At the r2SCAN meta-GGA level, NbHfLaO5 (P21) shows a conventional cell volume (Z = 4) of 423.0 Å³ and a volume per atom of 13.22 Å³. According to r²SCAN+rVV10, MnGe3Te4 (Pm) has a conventional cell volume (Z = 1) of 209.1 Å³. According to r²SCAN+rVV10, RbOH (P4mm) has a volume of the unit cell (Z = 1) of 44.22 Å³. At the BEEF-vdW level, Na2SrS2 (P-3m1) shows a unit cell volume (Z = 1) of 126.5 Å³. At the DFT (PBEsol) level, ZrPt (Pm-3m) shows a unit cell volume (Z = 1) of 36.31 Å³. At the r2SCAN meta-GGA level, NiLaSb (P63/mmc) shows a unit cell volume of 143.0 Å³ and a number of atoms in the cell of 6. According to r2SCAN meta-GGA, CdPbCs2BrCl5 (Pmmm) has a volume of the conventional unit cell of 335.9 Å³ and a number of formula units Z of 1. According to r2SCAN meta-GGA, W6YCa3Si8 (P1) has a volume of the unit cell of 299.5 Å³ and a number of formula units Z of 1. At the PET-OMAD-S (machine-learned potential) level, L12 AuAg3 shows a volume of the conventional unit cell of 66.59 Å³ and a number of formula units Z of 1. According to rev-vdW-DF2, HgB2C8N8 (P-3m1) has a conventional cell volume (Z = 1) of 317.3 Å³. At the DFT (PBEsol) level, stannite CdAg2GeSe4 (I-42m) shows a volume of the unit cell (Z = 2) of 411.2 Å³ and a volume per atom of 25.70 Å³. At the PET-MAD-S 1.6 (machine-learned potential) level, B1 ZnTe shows a volume of the unit cell of 188.4 Å³ and a number of formula units Z of 4.